Q: What does r2SCAN+rVV10 give for ZrO2-GeO2-TeO2 glass (molar ratio 67:5:28) (remark: a learned potential made the glass)?
A: The phonon heat capacity Cv(500 K) in the harmonic approximation is 0.506 J g⁻¹ K⁻¹ and the phonon heat capacity Cv(600 K) in the harmonic approximation is 0.522 J g⁻¹ K⁻¹.

Task: estimate the r2SCAN+rVV10 result for Ga2O3-In2O3 glass (34 mol% In2O3, balance Ga2O3) (remark: a learned potential made the glass).
Answer: phonon heat capacity Cv(500 K) in the harmonic approximation 0.510 J g⁻¹ K⁻¹ and phonon heat capacity Cv(600 K) in the harmonic approximation 0.527 J g⁻¹ K⁻¹

Q: What does r2SCAN+rVV10 give for amorphous Ta37Hf35Ge22W6 oxide (remark: a learned potential made the glass)?
A: The phonon heat capacity Cv(100 K) in the harmonic approximation is 0.134 J g⁻¹ K⁻¹, the phonon heat capacity Cv(150 K) in the harmonic approximation is 0.195 J g⁻¹ K⁻¹, the phonon heat capacity Cv(200 K) in the harmonic approximation is 0.243 J g⁻¹ K⁻¹, the phonon heat capacity Cv(250 K) in the harmonic approximation is 0.280 J g⁻¹ K⁻¹, the phonon heat capacity Cv(300 K) in the harmonic approximation is 0.308 J g⁻¹ K⁻¹ and the phonon heat capacity Cv(400 K) in the harmonic approximation is 0.345 J g⁻¹ K⁻¹.

Q: What does r2SCAN+rVV10 give for Al2O3-SnO2-In2O3-Ga2O3 glass (molar ratio 30.8:46.2:15.4:7.7) (remark: a learned potential made the glass)?
A: The phonon heat capacity Cv(500 K) in the harmonic approximation is 0.560 J g⁻¹ K⁻¹ and the phonon heat capacity Cv(600 K) in the harmonic approximation is 0.583 J g⁻¹ K⁻¹.

Task: estimate the r2SCAN+rVV10 result for amorphous Si86Mg14 oxide (remark: a learned potential made the glass).
Answer: phonon heat capacity Cv(500 K) in the harmonic approximation 0.983 J g⁻¹ K⁻¹ and phonon heat capacity Cv(600 K) in the harmonic approximation 1.05 J g⁻¹ K⁻¹

Q: What does r2SCAN+rVV10 give for Y2O3-ZrO2-Lu2O3-TiO2 glass (molar ratio 37.2:42.3:8.8:11.7) (remark: a learned potential made the glass)?
A: The phonon heat capacity Cv(500 K) in the harmonic approximation is 0.491 J g⁻¹ K⁻¹ and the phonon heat capacity Cv(600 K) in the harmonic approximation is 0.505 J g⁻¹ K⁻¹.

Q: What does r2SCAN+rVV10 give for amorphous Hf91Te9 oxide (remark: a learned potential made the glass)?
A: The phonon heat capacity Cv(100 K) in the harmonic approximation is 0.119 J g⁻¹ K⁻¹, the phonon heat capacity Cv(150 K) in the harmonic approximation is 0.174 J g⁻¹ K⁻¹, the phonon heat capacity Cv(200 K) in the harmonic approximation is 0.219 J g⁻¹ K⁻¹, the phonon heat capacity Cv(250 K) in the harmonic approximation is 0.252 J g⁻¹ K⁻¹, the phonon heat capacity Cv(300 K) in the harmonic approximation is 0.276 J g⁻¹ K⁻¹ and the phonon heat capacity Cv(400 K) in the harmonic approximation is 0.307 J g⁻¹ K⁻¹.

Q: What does r2SCAN+rVV10 give for Se60Sb23Ga17 glass (remark: a learned potential made the glass)?
A: The phonon heat capacity Cv(100 K) in the harmonic approximation is 0.207 J g⁻¹ K⁻¹, the phonon heat capacity Cv(150 K) in the harmonic approximation is 0.243 J g⁻¹ K⁻¹, the phonon heat capacity Cv(200 K) in the harmonic approximation is 0.260 J g⁻¹ K⁻¹, the phonon heat capacity Cv(250 K) in the harmonic approximation is 0.269 J g⁻¹ K⁻¹, the phonon heat capacity Cv(300 K) in the harmonic approximation is 0.274 J g⁻¹ K⁻¹ and the phonon heat capacity Cv(400 K) in the harmonic approximation is 0.279 J g⁻¹ K⁻¹.

Q: What does r2SCAN+rVV10 give for Si0.87B0.13O0.65N0.86 glass (remark: a learned potential made the glass)?
A: The phonon heat capacity Cv(500 K) in the harmonic approximation is 0.987 J g⁻¹ K⁻¹ and the phonon heat capacity Cv(600 K) in the harmonic approximation is 1.06 J g⁻¹ K⁻¹.

Q: What does r2SCAN+rVV10 give for amorphous Sn38In35Ga27 oxide (remark: a learned potential made the glass)?
A: The phonon heat capacity Cv(500 K) in the harmonic approximation is 0.458 J g⁻¹ K⁻¹ and the phonon heat capacity Cv(600 K) in the harmonic approximation is 0.473 J g⁻¹ K⁻¹.

Task: estimate the r2SCAN+rVV10 result for amorphous C95H5 at 2.440 g/cm³ (remark: a learned potential made the glass).
Answer: phonon heat capacity Cv(500 K) in the harmonic approximation 1.29 J g⁻¹ K⁻¹ and phonon heat capacity Cv(600 K) in the harmonic approximation 1.47 J g⁻¹ K⁻¹

Q: What does r2SCAN+rVV10 give for Si0.75Al0.25O0.371N1.003 glass (remark: a learned potential made the glass)?
A: The phonon heat capacity Cv(500 K) in the harmonic approximation is 0.969 J g⁻¹ K⁻¹ and the phonon heat capacity Cv(600 K) in the harmonic approximation is 1.04 J g⁻¹ K⁻¹.

Task: estimate the DFT (r2SCAN) result for glassy W65Al19Ni16 (remark: a learned potential made the glass; some cells are partly ordered).
Answer: phonon heat capacity Cv(500 K) in the harmonic approximation 0.181 J g⁻¹ K⁻¹ and phonon heat capacity Cv(600 K) in the harmonic approximation 0.183 J g⁻¹ K⁻¹

Q: What does r2SCAN+rVV10 give for Si0.56Ba0.34B0.1O1.07N0.36 glass (remark: a learned potential made the glass)?
A: The phonon heat capacity Cv(500 K) in the harmonic approximation is 0.579 J g⁻¹ K⁻¹ and the phonon heat capacity Cv(600 K) in the harmonic approximation is 0.610 J g⁻¹ K⁻¹.

Task: estimate the r2SCAN+rVV10 result for Sb32S30Ge25Ga13 glass (remark: a learned potential made the glass).
Answer: phonon heat capacity Cv(500 K) in the harmonic approximation 0.321 J g⁻¹ K⁻¹ and phonon heat capacity Cv(600 K) in the harmonic approximation 0.323 J g⁻¹ K⁻¹

Q: What does r2SCAN+rVV10 give for amorphous C63H18Si13N6 at 2.643 g/cm³ (remark: a learned potential made the glass; the glass is under strong stress)?
A: The phonon heat capacity Cv(100 K) in the harmonic approximation is 0.142 J g⁻¹ K⁻¹, the phonon heat capacity Cv(150 K) in the harmonic approximation is 0.294 J g⁻¹ K⁻¹, the phonon heat capacity Cv(200 K) in the harmonic approximation is 0.457 J g⁻¹ K⁻¹, the phonon heat capacity Cv(250 K) in the harmonic approximation is 0.617 J g⁻¹ K⁻¹, the phonon heat capacity Cv(300 K) in the harmonic approximation is 0.769 J g⁻¹ K⁻¹ and the phonon heat capacity Cv(400 K) in the harmonic approximation is 1.03 J g⁻¹ K⁻¹.